Computed values

ordered ZrSb$_{0.5}$P$_{0.5}$ [P6$_{3}$/mmc, no. 194], Sb-121 Moessbauer spectrometry by DFT (r2SCAN) → isomer shift at Sb nuclei (InSb standard) 1.29 mm/s, nuclear quadrupole coupling constant of antimony 2.20 mm/s, V$_{zz}$ at the Sb nucleus -5.01 ×10²¹ V/m², antimony electric field gradient (EFG) asymmetry parameter 0.00
In$_{6}$RhSb$_{2}$ [P$\bar{6}$2m, no. 189], Sb-121 Moessbauer spectrometry by r²SCAN+rVV10 → isomer shift at Sb nuclei (InSb standard) -1.59 mm/s, nuclear quadrupole coupling constant of antimony 3.31 mm/s, V$_{zz}$ at the Sb nucleus -7.55 ×10²¹ V/m², antimony electric field gradient (EFG) asymmetry parameter 0.00
FrCuSb2S4 [C2/c], 121Sb Mössbauer spectrum by r²SCAN+rVV10 → isomer shift at Sb nuclei (InSb standard) -3.96 mm/s, nuclear quadrupole coupling constant of antimony 11.03 mm/s, V$_{zz}$ at the Sb nucleus -25.2 ×10²¹ V/m², antimony electric field gradient (EFG) asymmetry parameter 0.57
AsSbSe$_{2}$Y$_{4}$ [P2/m, no. 10], Sb-121 Moessbauer spectrometry by r²SCAN+rVV10 → isomer shift at Sb nuclei (InSb standard) 1.69 mm/s, nuclear quadrupole coupling constant of antimony -0.69 mm/s, V$_{zz}$ at the Sb nucleus 1.58 ×10²¹ V/m², antimony electric field gradient (EFG) asymmetry parameter 0.02
In$_{4}$S$_{9}$Sb$_{2}$ [P$\bar{3}$c1, no. 165], Sb-121 Moessbauer spectrometry by DFT (r2SCAN) → isomer shift at Sb nuclei (InSb standard) -8.98 mm/s, nuclear quadrupole coupling constant of antimony -0.25 mm/s, V$_{zz}$ at the Sb nucleus 0.57 ×10²¹ V/m², antimony electric field gradient (EFG) asymmetry parameter 0.00
Ni$_{9}$Sb$_{2}$Zr [P4/mmm, no. 123], Sb-121 Moessbauer spectrometry by DFT (r2SCAN) → isomer shift at Sb nuclei (InSb standard) 3.12 mm/s, nuclear quadrupole coupling constant of antimony -0.94 mm/s, V$_{zz}$ at the Sb nucleus 2.15 ×10²¹ V/m², antimony electric field gradient (EFG) asymmetry parameter 0.00
ordered YSb$_{0.25}$As$_{0.5}$P$_{0.25}$ [P2/m, no. 10], Sb-121 Moessbauer spectrometry by r²SCAN+rVV10 → isomer shift at Sb nuclei (InSb standard) 1.40 mm/s, nuclear quadrupole coupling constant of antimony 0.47 mm/s, V$_{zz}$ at the Sb nucleus -1.08 ×10²¹ V/m², antimony electric field gradient (EFG) asymmetry parameter 0.85
Zr3TiSb2 [Immm], 121Sb Mössbauer spectrum by DFT (r2SCAN) → isomer shift at Sb nuclei (InSb standard) 2.42 mm/s, nuclear quadrupole coupling constant of antimony -0.36 mm/s, V$_{zz}$ at the Sb nucleus 0.81 ×10²¹ V/m², antimony electric field gradient (EFG) asymmetry parameter 0.27